{"compound": "AgPbBi", "space_group": "C2/m", "method": "MACE-MPA-0 (machine-learned potential)", "conventional cell volume [Å³]": 355.7, "number of formula units Z": 4, "volume per atom [Å³]": 29.64}
{"compound": "Gd3Mg3Hg2Zn", "space_group": "P-62m", "method": "r2SCAN meta-GGA", "conventional cell volume (9 atoms) [Å³]": 219.1}
{"compound": "SrTe3", "space_group": "P-421m", "method": "DFT (PBEsol)", "conventional cell volume (8 atoms) [Å³]": 250.3, "volume per atom [Å³]": 31.29}
{"compound": "SbTeSe", "space_group": "P-1", "method": "DFT (PBEsol)", "remark": "doubtful: the k-mesh, or the interpolation on it, may be too coarse", "conventional cell volume [Å³]": 172.5, "number of atoms in the cell": 6}
{"compound": "Pb4Sn2S3Se3", "space_group": "C2/m", "method": "DFT (PBEsol)", "conventional cell volume [Å³]": 631.0, "number of formula units Z": 2}
{"compound": "PrGaO3", "space_group": "Pnma", "method": "r2SCAN meta-GGA", "conventional cell volume (20 atoms) [Å³]": 233.8}
{"compound": "Na6H4ClF", "space_group": "C2/m", "method": "DFT (PBEsol)", "conventional cell volume (24 atoms) [Å³]": 363.7}
{"compound": "CsHgTe", "space_group": "Immm", "method": "r2SCAN meta-GGA", "conventional cell volume (Z = 4) [Å³]": 504.8}
{"compound": "TiWNi6", "space_group": "P4/mmm", "method": "r2SCAN meta-GGA", "conventional cell volume [Å³]": 92.80, "number of atoms in the cell": 8}
{"compound": "Ba2Sr2Co3F14", "space_group": "P-62m", "method": "PBE+U", "conventional cell volume [Å³]": 316.1, "number of formula units Z": 1}
{"compound": "MoGa6Al7Sb6As7O", "space_group": "P1", "method": "r2SCAN+rVV10", "conventional cell volume [Å³]": 688.5, "number of atoms in the cell": 28}
{"compound": "Zr2PtSi2", "space_group": "Immm", "method": "BEEF-vdW", "conventional cell volume [Å³]": 171.1, "number of formula units Z": 2}